{"formula": "Na3Ir3SeS5", "sg": "Cm, monoclinic", "xc": "r²SCAN+SOC", "cell volume V (Z = 2) [Å³]": 437.7}
{"formula": "C14H8CuN8", "sg": "Cc, monoclinic", "xc": "r²SCAN+rVV10", "volume of the conventional unit cell (124 atoms) [Å³]": 1332, "volume per atom [Å³]": 10.74}
{"formula": "IrCu4Al5", "sg": "P4/mmm, tetragonal", "xc": "r²SCAN+rVV10", "unit-cell volume (10 atoms) [Å³]": 129.8, "volume per atom [Å³]": 12.98}
{"formula": "Al3NAs2", "sg": "I-4m2", "xc": "DFT-r2SCAN", "unit cell volume (Z = 2) [Å³]": 212.5}
{"formula": "CoTaMo4", "sg": "Cmmm, orthorhombic", "xc": "PET-OMat-S (machine-learned potential)", "cell volume [Å³]": 185.8, "number of atoms in the cell": 12}
{"formula": "Ca2CoIrO6", "sg": "P21/c, monoclinic", "xc": "DFT-r2SCAN", "unit cell volume [Å³]": 224.8, "number of formula units Z": 2}
{"formula": "Au2Cu", "sg": "Pnma, orthorhombic", "xc": "SevenNet-l3i5 (machine-learned potential)", "unit-cell volume (12 atoms) [Å³]": 193.6}
{"formula": "ZrPtPdZn", "sg": "F-43m, cubic", "xc": "SevenNet-0 (machine-learned potential)", "cell volume V (Z = 4) [Å³]": 270.1, "volume per atom [Å³]": 16.88}